{"compound": "orthorhombic Y2CuGe4", "space_group": "Amm2", "method": "DFT (r2SCAN)", "convex hull distance ΔE_hull [meV per atom]": 22, "cohesive energy of the solid [eV per atom]": 4.57, "electronic DOS g(E_F) [per eV per atom]": 0.27, "bare electronic specific heat coefficient γ [mJ/(mol K²)]": 4.48, "density ρ [g/cc]": 6.43}
{"compound": "Ca2YSc", "space_group": "P4mm", "method": "DFT (r2SCAN)", "convex hull distance ΔE_hull [meV per atom]": 104, "cohesive energy of the solid [eV per atom]": 2.97, "electronic DOS g(E_F) [per eV per atom]": 0.95, "bare electronic specific heat coefficient γ [mJ/(mol K²)]": 8.96, "density ρ [g/cc]": 2.51}
{"compound": "tetragonal BaAuZn2P", "space_group": "I4mm", "method": "DFT (r2SCAN)", "convex hull distance ΔE_hull [meV per atom]": 79, "cohesive energy of the solid [eV per atom]": 2.99, "electronic DOS g(E_F) [per eV per atom]": 0.24, "bare electronic specific heat coefficient γ [mJ/(mol K²)]": 2.80, "density ρ [g/cc]": 7.72, "formation energy E_f calculated with spin–orbit coupling (SOC) [eV per atom]": -0.641}
{"compound": "Mn2GeS4", "space_group": "Fd-3m", "observed": "Mn2GeS4 (olivine, Pnma): density 3.59 g/cm³ (X-ray density)", "method": "DFT (r2SCAN)", "convex hull distance ΔE_hull [meV per atom]": 74, "cohesive energy of the solid [eV per atom]": 3.90, "electronic DOS g(E_F) [per eV per atom]": 0.06, "bare electronic specific heat coefficient γ [mJ/(mol K²)]": 1.05, "density ρ [g/cc]": 3.80}
{"compound": "hexagonal ZrRhPt", "space_group": "P63/mmc", "method": "DFT (r2SCAN)", "convex hull distance ΔE_hull [meV per atom]": 54, "cohesive energy of the solid [eV per atom]": 6.56, "electronic DOS g(E_F) [per eV per atom]": 0.56, "bare electronic specific heat coefficient γ [mJ/(mol K²)]": 3.96, "density ρ [g/cc]": 13.04, "formation energy E_f calculated with spin–orbit coupling (SOC) [eV per atom]": -0.940}
{"compound": "tetragonal MgRh2Sb", "space_group": "P4/mmm", "method": "DFT (r2SCAN)", "convex hull distance ΔE_hull [meV per atom]": 55, "cohesive energy of the solid [eV per atom]": 4.34, "electronic DOS g(E_F) [per eV per atom]": 0.30, "bare electronic specific heat coefficient γ [mJ/(mol K²)]": 2.88, "density ρ [g/cc]": 9.27, "formation energy E_f calculated with spin–orbit coupling (SOC) [eV per atom]": -0.546}
{"compound": "tetragonal TiCo4Ga5", "space_group": "P4/mmm", "method": "DFT (r2SCAN)", "convex hull distance ΔE_hull [meV per atom]": 80, "cohesive energy of the solid [eV per atom]": 4.02, "electronic DOS g(E_F) [per eV per atom]": 0.45, "bare electronic specific heat coefficient γ [mJ/(mol K²)]": 10.6, "density ρ [g/cc]": 8.45}
{"compound": "orthorhombic RhPdGe2", "space_group": "Pmn21", "method": "DFT (r2SCAN)", "convex hull distance ΔE_hull [meV per atom]": 9, "cohesive energy of the solid [eV per atom]": 4.83, "electronic DOS g(E_F) [per eV per atom]": 0.31, "bare electronic specific heat coefficient γ [mJ/(mol K²)]": 2.96, "density ρ [g/cc]": 9.47}